First-principles data

SrZn2Sb2 (P-3m1); r2SCAN+rVV10, quasi-harmonic to first order, at constant pressure, with the electrons' part, if any; CP (r²SCAN, T = 300 K): 123.5 J/(mol K)
Ga2InScS6 (P31, #144); r2SCAN, quasi-harmonic to first order, at constant pressure, with the electrons' part, if any; CP (r²SCAN, T = 300 K): 225 J/(mol K)
Pd2Zr (I4/mmm, #139); r2SCAN, quasi-harmonic to first order, at constant pressure, with the electrons' part, if any; CP (r²SCAN, T = 300 K): 75.0 J/(mol K)
RaTlO3 (I4/mcm, #140); r2SCAN, quasi-harmonic to first order, at constant pressure, with the electrons' part, if any; CP (r²SCAN, T = 300 K): 118.0 J/(mol K)
Mo2ZrN4 (Cc, #9); r2SCAN, quasi-harmonic to first order, at constant pressure, with the electrons' part, if any; CP (r²SCAN, T = 300 K): 120.4 J/(mol K)
Ti3AlC2 (P63/mmc); r2SCAN, quasi-harmonic to first order, at constant pressure, with the electrons' part, if any; CP (r²SCAN, T = 300 K): 113.4 J/(mol K)
beryllium selenate (BeSeO4) (I-4, #82); r2SCAN+rVV10, quasi-harmonic to first order, at constant pressure, with the electrons' part, if any; CP (r²SCAN, T = 300 K): 95.4 J/(mol K)
Co7Fe (Im-3m, #229); r2SCAN, quasi-harmonic to first order, at constant pressure, with the electrons' part, if any; CP (r²SCAN, T = 300 K): 189.6 J/(mol K)
γ-TiCu (P4/nmm); r2SCAN, quasi-harmonic to first order, at constant pressure, with the electrons' part, if any; CP (r²SCAN, T = 300 K): 47.6 J/(mol K)
cubic Y2O3 (Ia-3); r2SCAN, quasi-harmonic to first order, at constant pressure, with the electrons' part, if any; CP (r²SCAN, T = 300 K): 102.0 J/(mol K) [experimental value: heat capacity = 102 J/(mol K) (298 K)]
Heusler ScPd2Sn (Fm-3m); r2SCAN+rVV10, quasi-harmonic to first order, at constant pressure, with the electrons' part, if any; CP (r²SCAN, T = 300 K): 101.2 J/(mol K)
ZnCu2Ni (P4/mmm, #123); r2SCAN, quasi-harmonic to first order, at constant pressure, with the electrons' part, if any; CP (r²SCAN, T = 300 K): 96.8 J/(mol K)